Calculations on LaPtAlO6 (P312, #149) with DFT (r2SCAN) yield a unit-cell volume of 116.6 Å³ and a number of formula units Z of 1.
Calculations on BaPbTiNbO6 (F-43m, #216) with DFT (r2SCAN) yield a unit-cell volume of 521.2 Å³, a number of formula units Z of 4 and a volume per atom of 13.03 Å³.
Calculations on TiIrZnAl (F-43m) with DFT (PBEsol) yield a unit-cell volume of 226.1 Å³ and a number of formula units Z of 4.
Calculations on InGaO3 (R3c, #161) with DFT (PBEsol) yield a unit-cell volume (hexagonal axes) of 331.7 Å³, a number of atoms in the cell of 30 and a volume per atom of 11.06 Å³.
With DFT (PBEsol), we obtain for InB3P2Sb2 (Cmm2, #35) a unit-cell volume of 292.8 Å³ and a number of formula units Z of 2.
With r2SCAN+rVV10, we obtain for ordered Sn0.5Ge0.5HfBr6 (C2/m, #12) a unit-cell volume (32 atoms) of 1007 Å³.
With MACE-MPA-0 (machine-learned potential), we obtain for MgGeSi2O7 (C2, #5) a unit-cell volume (Z = 2) of 234.3 Å³.
Calculations on FeSeO4·H2O (C2/c, #15) with r2SCAN+U yield a unit-cell volume (36 atoms) of 397.1 Å³.
Calculations on YPtAu2 (P4/mmm) with PET-OMAD-S (machine-learned potential) yield a unit-cell volume of 72.70 Å³ and a number of formula units Z of 1.
Calculations on Sc5FeSe6 (P-31m, #162) with DFT (PBEsol) (remark: not the ground state) yield a unit-cell volume (12 atoms) of 231.0 Å³ and a volume per atom of 19.25 Å³.
Calculations on Au3AgIn (P3m1, #156) with DFT (PBE) yield a unit-cell volume (5 atoms) of 105.7 Å³ and a volume per atom of 21.15 Å³.
With B3LYP, we obtain for MgZnO2 (P3m1, #156) a unit-cell volume of 48.44 Å³ and a number of formula units Z of 1.
With DFT (r2SCAN), we obtain for V2AgAl (P4/mmm, #123) a unit-cell volume of 179.5 Å³ and a number of atoms in the cell of 12.
Calculations on Ag2GeS3 (Cc, #9) with SevenNet-l3i5 (machine-learned potential) yield a unit-cell volume (24 atoms) of 553.2 Å³ and a volume per atom of 23.05 Å³.
Calculations on LaCo3Ge2 (P6/mmm, #191) with DFT (r2SCAN) yield a unit-cell volume (Z = 1) of 91.14 Å³.
With PET-MAD-S 1.6 (machine-learned potential), we obtain for ScCu2Zn (Fm-3m, #225) a unit-cell volume of 229.3 Å³ and a number of formula units Z of 4.
With r2SCAN+rVV10, we obtain for Mg2MnTe3 (Cc, #9) a unit-cell volume of 782.6 Å³, a number of atoms in the cell of 24 and a volume per atom of 32.61 Å³.
Calculations on BaMgCu2V2O8 (P-3, #147) with DFT (LDA) yield a unit-cell volume of 164.7 Å³ and a number of atoms in the cell of 14.
With rev-vdW-DF2, we obtain for MoHfTe4 (P-6m2, #187) a unit-cell volume (Z = 1) of 164.8 Å³.
With DFT (PBE), we obtain for MgPdAl (Pnma) a unit-cell volume of 205.2 Å³ and a number of atoms in the cell of 12.
With DFT (r2SCAN), we obtain for CsLi2BS3 (Pnma, #62) a unit-cell volume of 647.9 Å³ and a number of formula units Z of 4.
With PBE+U, we obtain for KNiBO3 (P212121) a unit-cell volume of 325.2 Å³, a number of atoms in the cell of 24 and a volume per atom of 13.55 Å³.
With DFT (PBEsol), we obtain for A15 Nb3Pt a unit-cell volume (Z = 2) of 134.8 Å³.
With rVV10, we obtain for B19 TiPd a unit-cell volume (4 atoms) of 63.96 Å³.